Simulation summary

Task: estimate the WC result for CoCu2 (I4/mmm, no. 139) (remark: another spin order may be lower).
Answer: magnetic moment 1.62 μB per formula unit

Q: What does r2SCAN give for Ba4Al3TiO4(PO4)4F4 (P-1, no. 2)?
A: The magnetic moment is 1.00 μB/formula unit.

Q: What does r2SCAN give for Ca2MnRh3 (R-3m, no. 166)?
A: The magnetic moment is 0.00 μB/formula unit.

Q: What does PBEsol give for K2CN2 (C2/m)?
A: The total magnetic moment is 0.00 μB/formula unit.

Task: estimate the PBE result for rock-salt ZrAs.
Answer: total spin moment 0.00 μB/formula unit

Q: What does r2SCAN give for AlB2-type CrB2 (P6/mmm)?
A: The total spin moment is 0.00 μB/formula unit.

Task: estimate the r2SCAN result for Tl2MoO6 (P321, no. 150).
Answer: magnetic moment 0.00 μB/formula unit

Q: What does r2SCAN give for SrRu2As2 (I4/mmm, no. 139)?
A: The net magnetic moment is 0.00 μB per formula unit.

Q: What does r2SCAN+U+rVV10 give for Bi2CoO5 (P2_1, no. 4)?
A: The net moment m per formula unit is 0.00 μB.

Task: estimate the PBE result for rock-salt ZrC (Fm-3m, no. 225).
Answer: magnetic moment 0.00 μB per formula unit

Task: estimate the r2SCAN result for Ca2AgCuO4 (Cmce).
Answer: magnetic moment per formula unit 0.00 μB

Q: What does r2SCAN give for Cs2Na4Ni2O5 (P4_2/mnm, no. 136)?
A: The net moment is 0.00 μB/formula unit.

Q: What does r2SCAN give for IrCoGe2 (Fm-3m, no. 225) (remark: another spin order may be lower)?
A: The net magnetic moment is 1.74 μB per formula unit.

Q: What does r2SCAN give for Fe2InTaO6 (R3) (remark: doubtful: the run may have ended in a false, metastable or unconverged electronic or spin state)?
A: The total magnetic moment per formula unit is 0.13 μB.

Q: What does HSE06 give for CoTiNi2N (P4/mmm, no. 123) (remark: doubtful; another spin order may be lower)?
A: The total magnetic moment per formula unit is 0.69 μB.

Task: estimate the r2SCAN0 result for rock-salt BaO.
Answer: total moment μ_tot 0.00 μB per formula unit

Task: estimate the r2SCAN result for Mg3NpN4 (I4/mmm, no. 139).
Answer: total spin moment 0.00 μB/formula unit

Q: What does M08-HX give for MnSc2S2Se2 (P1, no. 1) (remark: another spin order may be lower)?
A: The total spin moment is 5.00 μB per formula unit.

Task: estimate the vdW-DF2 result for A15 V3Sn.
Answer: net moment per formula unit 0.00 μB

Task: estimate the r2SCAN result for cubic perovskite BaRuO3 (Pm-3m).
Answer: magnetic moment per formula unit 2.19 μB

Q: What does PBEsol+SOC give for Co2PtPd (P4/nmm, no. 129)?
A: The magnetic moment is 4.27 μB/formula unit.

Task: estimate the SOGGA result for ScMn2Ga4 (I4/mmm, no. 139) (remark: other calculations of this phase find no net moment).
Answer: net magnetic moment 4.17 μB/formula unit

Q: What does r2SCAN give for ScTiB2C (R3m, no. 160)?
A: The magnetic moment per formula unit is 0.00 μB.

Task: estimate the r2SCAN result for Na3Mg3As2P (P4/nmm, no. 129).
Answer: total magnetic moment per formula unit 0.00 μB

Q: What does r2SCAN give for Sr4Cu4Cd (P-3m1, no. 164)?
A: The total magnetic moment is 0.00 μB per formula unit.

Q: What does PBE give for PtGaSi (Pnma)?
A: The total moment μ_tot is 0.00 μB per formula unit.

Task: estimate the PBE0 result for AgIn2AsTe2 (I-4m2, no. 119).
Answer: total magnetic moment 0.00 μB/formula unit

Task: estimate the r2SCAN+rVV10 result for Cs2RhNp2Se6 (P-1, no. 2).
Answer: magnetic moment per formula unit 7.00 μB

Task: estimate the r2SCAN result for Rb2AgAuC4 (I4/mmm).
Answer: total magnetic moment 0.00 μB per formula unit

Task: estimate the r2SCAN result for Fe3Rh12Ga (P4/mmm, no. 123).
Answer: total spin moment per formula unit 3.80 μB

Task: estimate the HSE06 result for monoclinic ZnP2.
Answer: total magnetic moment 0.00 μB per formula unit

Task: estimate the r2SCAN result for Nd12ScMg45 (R3m, no. 160) (remark: 4f moments left out).
Answer: total magnetic moment per formula unit 0.00 μB